Simulation summary

We ran r²SCAN on trigonal Ca2SrSe3 (space group P-3m1, trigonal) and found that its unit cell volume is 166.5 Å³ and its number of atoms in the cell is 6.
When orthorhombic Cd6MgO7 (space group Imm2, orthorhombic) is calculated with r²SCAN+D4, the unit cell volume (28 atoms) is 432.0 Å³.
When rhombohedral Ca3GeN3 (space group R-3, rhombohedral) is calculated with HSE06, the volume of the unit cell (hexagonal axes, Z = 6) is 678.3 Å³ and the volume per atom is 16.15 Å³.
When BSb (space group F-43m) is calculated with PBE0, the unit-cell volume (8 atoms) is 142.6 Å³.
We ran PBEsol on monoclinic PbAg2O2 (space group C2/c, monoclinic) and found that its unit cell volume is 340.5 Å³ and its number of atoms in the cell is 20.
We ran PBEsol on orthorhombic TaW (space group Cmme, orthorhombic) and found that its unit cell volume is 132.6 Å³ and its number of formula units Z is 4.
We ran rev-vdW-DF2 on trigonal InBN2 (space group P3m1, trigonal) and found that its unit-cell volume is 79.67 Å³ and its number of formula units Z is 2.
We ran vdW-DF-cx on L21 AlRu2Nb and found that its unit cell volume is 233.1 Å³ and its number of formula units Z is 4.
We ran PBEsol on orthorhombic Al3In2As3P2 (space group Imm2, orthorhombic) and found that its conventional cell volume is 474.4 Å³ and its number of formula units Z is 2.
We ran r²SCAN on orthorhombic BiAg3Se4 (space group Fmm2, orthorhombic) and found that its conventional cell volume is 905.2 Å³ and its number of atoms in the cell is 32.
When tetragonal GaIn8Ag3 (space group P422, tetragonal) is calculated with r²SCAN, the unit cell volume is 271.8 Å³ and the number of formula units Z is 1.
When tetragonal Li3Ni (space group P4/mmm, tetragonal) is calculated with PBEsol, the unit cell volume (Z = 1) is 56.89 Å³ and the volume per atom is 14.22 Å³.
We ran PBE on La2ErO3(BO3) (space group C2/m) and found that its unit cell volume is 605.2 Å³ and its number of formula units Z is 4.
When La2Rh3Au (space group R-3m) is calculated with PBEsol, the volume of the conventional unit cell (hexagonal axes) is 339.5 Å³, the number of formula units Z is 3 and the volume per atom is 18.86 Å³.
When hexagonal Cu2La (space group P6/mmm, hexagonal) is calculated with B3LYP, the unit cell volume (Z = 1) is 66.33 Å³ and the volume per atom is 22.11 Å³.
We ran PBEsol on Pb3SnTi2O9 (space group P4/mmm) and found that its unit-cell volume is 193.8 Å³ and its number of formula units Z is 1.